ordered Si0.5Ge0.5O2 (Pmn2_1, no. 31) by MACE-MPA-0+D3(BJ) (machine-learned potential) -> unit-cell volume 104.8 Å³, number of atoms in the cell 12
TiNb2WN4 (Pmm2, no. 25) by PET-OMAD-S (machine-learned potential) -> unit cell volume 80.06 Å³, number of atoms in the cell 8
HfSiC2 (P6_3mc, no. 186) by DFT-r2SCAN -> cell volume 104.9 Å³, number of atoms in the cell 8
Rh4AuMg3 (I4/mmm, no. 139) by DFT-r2SCAN -> unit cell volume 476.9 Å³, number of formula units Z 4
Ba2BiTaO6 (C2/m) by DFT (LDA) -> conventional cell volume (Z = 2) 303.5 Å³, volume per atom 15.17 Å³
YTiSi (P4/nmm, no. 129) by DFT-PBEsol -> volume of the conventional unit cell (Z = 2) 119.7 Å³
CoBi2GeO6 (R3, no. 146) by DFT (LDA) -> unit cell volume (hexagonal axes, 30 atoms) 346.0 Å³, volume per atom 11.53 Å³
Ti2CSb (P6_3/mmc, no. 194) by HISS -> unit cell volume 115.7 Å³, number of atoms in the cell 8, volume per atom 14.46 Å³
AuCuO2 (R-3m, no. 166) by DFT-PBEsol -> volume of the unit cell (hexagonal axes) 168.2 Å³, number of atoms in the cell 12
RbKCaSnO4 (P2/m, no. 10) by r2SCAN+rVV10+SOC -> unit cell volume (Z = 1) 121.1 Å³, volume per atom 15.13 Å³
rocksalt ThGe by r2SCAN+rVV10 -> volume of the unit cell 223.8 Å³, number of formula units Z 4, volume per atom 27.97 Å³
MgScNS (P4/mmm, no. 123) by HISS -> unit cell volume (4 atoms) 56.61 Å³, volume per atom 14.15 Å³
Ca4Nb2O9 (P3, no. 143) by DFT-r2SCAN -> unit cell volume 199.0 Å³, number of formula units Z 1
aluminum nitride (AlN) (P4_2/mnm, no. 136) by DFT-PBEsol -> volume of the conventional unit cell 87.08 Å³, number of atoms in the cell 8, volume per atom 10.89 Å³
CdZn3O4 (R3m, no. 160) by DFT-PBEsol -> cell volume (hexagonal axes) 305.3 Å³, number of formula units Z 3
calcium nitride (Ca3N2) (C2/m, no. 12) by DFT-r2SCAN -> conventional cell volume 517.7 Å³, number of formula units Z 6, volume per atom 17.26 Å³